Calculations on trigonal HfSi3C4 (space group P3m1, No. 156) with GFN1-xTB (tight binding) yield a volume of the conventional unit cell (8 atoms) of 100.4 Å³ and a volume per atom of 12.55 Å³.

With Hartree-Fock, we obtain for CuGaI4 (space group C2) a unit cell volume of 615.6 Å³, a number of atoms in the cell of 12 and a volume per atom of 51.30 Å³.

Calculations on CdSb (space group Pbca) with HSE06 yield a unit cell volume (16 atoms) of 470.2 Å³.

Calculations on hexagonal platinum disulfide (space group P6_3mc, No. 186) with rev-vdW-DF2 yield a volume of the unit cell (6 atoms) of 116.2 Å³.